Simulation summary

At the r2SCAN with spin–orbit coupling level, holes in Cs2Pd3S4 (space group Fmmm) (remark: The undoped crystal's own electrons and holes change the coefficient by 10 μV/K or more up to 10¹⁸ per cm³ at 900 K, and the second set's often at heavier doping and lower temperature too. Those values hang on the gap, and on giving electrons and holes the same relaxation time. r2SCAN usually makes a gap too narrow. HSE06 gives these bands a gap of 2.35 eV) shows a S at carrier concentration 1e+18 cm⁻³ and T = 300 K of 651 μV/K, a S at carrier concentration 1e+19 cm⁻³ and T = 300 K of 454 μV/K, a S at carrier concentration 1e+20 cm⁻³ and T = 300 K of 268 μV/K and a S at carrier concentration 1e+21 cm⁻³ and T = 300 K of 119 μV/K.
According to r2SCAN-L, Mg$_5$CaAs$_4$ (space group P$\bar{3}$m1) ((10$\bar{1}$0) in-plane biaxial strain of -3%) has a mean atomic volume of 21.1 Å^3/atom.
At the DFT-r2SCAN level, Co$_7$V$_3$ (space group C2/m) ((100) in-plane biaxial strain of -1%) shows a distance from vanadium to the furthest atom in its first coordination sphere of 2.702 Å and an ε$_{zz}$ (z normal to the (100) plane) of 0.788 %.
At the r2SCAN with spin–orbit coupling level, Pb$_2$Nb$_2$O$_{15}$Se$_4$ (space group C2/c) shows a SOC-induced valence-band spin splitting of 0.00 meV, a valence-band spin-splitting coefficient α of 0.00 eV Å, a conduction band spin-splitting energy of 0.00 meV and a spin-splitting coefficient α$_{CB}$ of 0.00 eV Å.
According to PET-OMAD-S (machine-learned potential), In2BPSb2 (space group I-4m2) has a mean atomic volume of 25.4 Å^3/atom.
According to r2SCAN+rVV10, TaIr$_3$ (110) [Pm$\bar{3}$m] grown on LaAlO$_3$ (10$\bar{1}$4) [R$\bar{3}$c] has a closest atomic contact across the interface of 1.93 Å and an interface dipole of 0.250 eV.
According to DFT-r2SCAN, Mg4Pd3Sn8 (space group P-4m2) has an interband ε$_2$ at 0.5 eV of 142, an interband ε$_2$ at 0.75 eV of 71, an interband ε$_2$ at 1 eV of 46, an interband ε$_2$ at 1.25 eV of 30, an interband ε$_2$ at 1.5 eV of 33 and an interband ε$_2$ at 2 eV of 24.
At the HSE06 with spin–orbit coupling level, holes in CaAsO3 (space group P-1) shows a S at carrier concentration 1e+18 cm⁻³ and T = 600 K of 756 μV/K, a S at carrier concentration 1e+19 cm⁻³ and T = 600 K of 557 μV/K, a S at carrier concentration 1e+20 cm⁻³ and T = 600 K of 359 μV/K and a S at carrier concentration 1e+21 cm⁻³ and T = 600 K of 160 μV/K.
According to DFT-r2SCAN, GaMn$_2$Ti$_5$ (space group I4/mmm) has a mean-field critical temperature of 606 K.
At the r2SCAN+U level, neutral V$_{O}$ in Fe$_3$YBa$_2$O$_8$ (space group P4/mmm) (Wyckoff site 2h, x = 0.5, y = 0.5, z = 0.32, oxygen-rich growth) shows a variation of the total magnetic moment of 0.0 Bohr magnetons.
At the RPBE level, δ-dinickel silicide shows a heat of formation of -0.52 eV/atom. Experiment gives Ni2Si (Pnma) a formation enthalpy of -132 kJ/mol, or -0.455 eV/atom (anti-PbCl2 type, low-temperature form, 298 K).
At the DFT-r2SCAN level, Ga diffusing interstitially in corundum aluminum oxide (+1 charge state) (remark: this method missed its lab check) shows a migration energy barrier for 3D percolation of 1.84 eV.
At the DFT-r2SCAN level, BiLiSeS (space group R3m) shows a 6s orbital population per Bi atom (occupied states) of 2.0, an occupied Bi 6s band center relative to the valence band maximum of -10.04 eV, a 6p orbital population per Bi atom (occupied states) of 2.2, a 4p orbital population per Se atom (occupied states) of 4.7, an occupied Se 4p band center relative to the valence band maximum of -2.11 eV and a 3p orbital population per S atom (occupied states) of 4.9.
According to r2SCAN+rVV10, Cs$_2$Ag$_2$Ni(SCN)$_6$·2H$_2$O (space group P2$_1$/c) has a shear modulus of 5.9 GPa, an elastic modulus of 15.6 GPa, a Poisson coefficient of 0.33, a D$_{calc}$ of 3.03 g/cm^3, a K of 12.3 GPa and a universal elastic anisotropy index of 1.9.
According to DFT-r2SCAN, a (1 0 1)-oriented PdNb surface (space group P4/mmm) (thickness t = 9.2 Å) has a mean nearest-neighbor separation of 2.765 Å, a film thickness (nucleus to nucleus) of 6.907 Å and a shortest interatomic distance d$_{min}$ of 2.752 Å.
At the DFT-HSE06 level, 1T-titanium(IV) sulfide shows a calculated minimum direct band gap of 1.11 eV.